r²SCAN gives Na4IrO4 in I4/m an in-plane (ab) electron effective mass of 15 m₀ and an electron effective mass along c of 12 m₀.
r²SCAN gives NbNi2Pt2 in C2/c an unscreened Drude plasma frequency ħω_p of 2.81 eV, a minimum unscreened plasma energy over polarizations of 2.50 eV, a lowest plasmon energy ħω_pl of 23.42 eV, a solar absorptance α_s (opaque) of 37 %, a visible light transmittance of a 10 nm film of 12 % and a width of the hyperbolic region of 0.00 eV.
r2SCAN+U gives AgCoO3 in P-1 an electron band mass of 1.90 m₀.
r²SCAN predicts that Pt3Sc3Zn in Cmcm has a 450 nm reflectance of 40 %, a 550 nm reflectance of 51 %, a 633 nm reflectance of 57 % and a 650 nm reflectance of 58 %.
r²SCAN gives FePSe in P21/c (600 K) a percentage ratio of third-order to harmonic forces under classical thermal sampling of 16, a 100 × τ_4ph⁻¹/τ_total⁻¹ for heat-carrying modes of 6 and a percentage contribution of tunneling to thermal conductivity of 2.
HSE gives a Va_{Nd} center in PbFCl-type FNdS (remark: further charges may be stable; 4f levels left out) a transition level ε(3+/+) measured from the VBM of 0.32 eV, a transition level ε(3+/+) measured down from the CBM of 1.84 eV, a transition level ε(+/−) measured from the VBM of 1.10 eV, a transition level ε(+/−) measured down from the CBM of 1.06 eV, a transition level ε(−/3−) measured from the VBM of 1.36 eV and a transition level ε(−/3−) measured down from the CBM of 0.79 eV.
r²SCAN predicts that AsBa2OPZn2 in Cm has an O rms vibrational amplitude per axis at 0 K of 6.6 pm, an O rms vibrational amplitude per axis at 300 K of 10.5 pm, a P rms vibrational amplitude per axis at 0 K of 5.2 pm, a P rms vibrational amplitude per axis at 300 K of 9.1 pm, a Zn rms vibrational amplitude per axis at 0 K of 4.6 pm and a Zn rms vibrational amplitude per axis at 300 K of 9.9 pm.
r²SCAN predicts that AlMg3Zn8 in R3m has a G-modulus of 24.3 GPa, an elastic modulus of 65.7 GPa, a Poisson's ratio of 0.36, a theoretical density of 5.44 g cm⁻³, a bulk modulus (K) of 75.8 GPa and a Ranganathan–Ostoja-Starzewski anisotropy index of 0.58.
r²SCAN predicts that Ir2RhZn in C2/m has an unscreened Drude plasma frequency ħω_p of 5.59 eV, a minimum unscreened plasma energy over polarizations of 3.55 eV, a −ε_1/ε_2 at 633 nm of 0.64, a solar absorptance α_s (opaque) of 27 %, a visible light transmittance of a 10 nm film of 15 % and a width of the hyperbolic region of 0.00 eV.
GGA-PBEsol predicts that GeNiSiZr2 in C2/m ((001) biaxial strain, ε = -2.4%) has a theoretical bandgap energy of 0.00 eV.
r2SCAN+rVV10 gives CdGa4Sb4Se in R3m a theoretical bandgap energy of 0.46 eV.
r²SCAN predicts that BaGe2Pt2 in Cmcm has an absolute value of the nuclear quadrupole coupling constant of germanium of 44.0 MHz and a highest Ge NQR frequency of 7.33 MHz.